First-principles data

CsLi$_{2}$Sb (Amm2, orthorhombic) by DFT-LDA → cell volume (Z = 2) 239.0 Å³, volume per atom 29.87 Å³
Er2CdS4 (Fd-3m) by r2SCAN meta-GGA → conventional cell volume (Z = 8) 1385 Å³, volume per atom 24.74 Å³
V$_{6}$WSi (Pm$\bar{3}$, cubic) by r2SCAN meta-GGA → volume of the conventional unit cell 107.7 Å³, number of atoms in the cell 8
LuScV2O8 (I-4m2) by r2SCAN meta-GGA → unit cell volume (Z = 2) 293.8 Å³
AgBiTe$_{2}$ (P4/mmm, tetragonal) by PET-OMAD-S (machine-learned potential) → conventional cell volume 114.1 Å³, number of formula units Z 1
Gd3Cu4Ga7 (C2/m) by PBE+U → cell volume (Z = 2) 503.2 Å³
Zn$_{3}$LaAl$_{8}$ (P3m1, trigonal) by MACE-MPA-0 (machine-learned potential) → cell volume V (Z = 1) 229.0 Å³
BaZr$_{4}$Tc$_{2}$RuSn (P4/nmm, tetragonal) by r2SCAN meta-GGA → unit cell volume 410.8 Å³, number of atoms in the cell 18
SrCrF$_{6}$ (P312, trigonal) by DFT (PBEsol) → volume of the conventional unit cell 123.6 Å³, number of formula units Z 1
Ti$_{3}$Cu$_{2}$Al (Pmmn, orthorhombic) by MACE-MPA-0 (machine-learned potential) → unit cell volume 180.8 Å³, number of formula units Z 2, volume per atom 15.06 Å³
Pb4HgSnTe6 (P-3m1) by r2SCAN+rVV10 → conventional cell volume 391.0 Å³, number of formula units Z 1
LaLuO$_{3}$ (C2/m, monoclinic) by HSE06 hybrid DFT → volume of the conventional unit cell 294.4 Å³, number of atoms in the cell 20, volume per atom 14.72 Å³
AlWMo (I4mm, tetragonal) by r2SCAN meta-GGA → volume of the conventional unit cell (Z = 2) 93.09 Å³
Zr$_{3}$TiNb$_{4}$O$_{12}$N$_{4}$ (Cm, monoclinic) by HSE06 hybrid DFT → unit cell volume 629.8 Å³, number of formula units Z 2
Ba2BiSbO6 (R-3) by SCAN+rVV10 → unit cell volume (hexagonal axes, 30 atoms) 467.2 Å³, volume per atom 15.57 Å³
FeSc2Si2 (P4/mbm) by PET-OMat-S (machine-learned potential) → unit-cell volume 161.8 Å³, number of atoms in the cell 10, volume per atom 16.18 Å³
MnRuAl (P4/nmm, tetragonal) by r2SCAN meta-GGA → unit cell volume (6 atoms) 74.23 Å³, volume per atom 12.37 Å³
RbPd$_{2}$Te$_{2}$ (I4/mmm, tetragonal) by r2SCAN+rVV10 → unit-cell volume 264.8 Å³, number of formula units Z 2
Au$_{2}$Se (Pn$\bar{3}$m, cubic) by r2SCAN+rVV10 → cell volume V (Z = 2) 166.7 Å³
ErCo2Ge2 (I4/mmm) by r2SCAN meta-GGA → unit cell volume 154.8 Å³, number of formula units Z 2
phenacite-type Li$_{2}$WO$_{4}$ by PET-MAD (a learned potential that was trained on r2SCAN), at its own relaxed structure and not DFT's → unit cell volume (hexagonal axes) 1696 Å³, number of atoms in the cell 126, volume per atom 13.46 Å³
ScAlP$_{2}$ (P3m1, trigonal) by r2SCAN meta-GGA → volume of the unit cell 93.14 Å³, number of atoms in the cell 4
Cu$_{2}$Al$_{3}$ (Fmmm, orthorhombic) by HSE06 hybrid DFT → unit-cell volume (20 atoms) 283.9 Å³
Ni$_{2}$PdIn$_{3}$ (Cmmm, orthorhombic) by DFT (PBEsol) → unit-cell volume 214.3 Å³, number of atoms in the cell 12
ZnSnAsP (Cc, monoclinic) by optB88-vdW → conventional cell volume 401.9 Å³, number of atoms in the cell 16
RbLi2SrSe4 (I4mm) by DFT-LDA → unit cell volume 366.3 Å³, number of atoms in the cell 16, volume per atom 22.89 Å³
Y$_{10}$NiCd$_{3}$ (P6$_{3}$/mmc, hexagonal) by DFT (PBE) → unit-cell volume 790.7 Å³, number of atoms in the cell 28
EuCuZn4 (Cmmm) by PBE+U → cell volume 900.5 Å³, number of atoms in the cell 48
Fe(OH)Br (C2/m, monoclinic) by r2SCAN+U+rVV10 → conventional cell volume (Z = 4) 235.4 Å³
Ta$_{6}$SnAu (Pm$\bar{3}$, cubic) by r2SCAN meta-GGA → unit cell volume (8 atoms) 144.8 Å³
2H-CuInO$_{2}$ by DFT (PBEsol) → unit cell volume (Z = 2) 108.2 Å³
Ta2VO6 (P42/mnm) by mBEEF (remark: not the ground state) → cell volume 208.2 Å³, number of atoms in the cell 18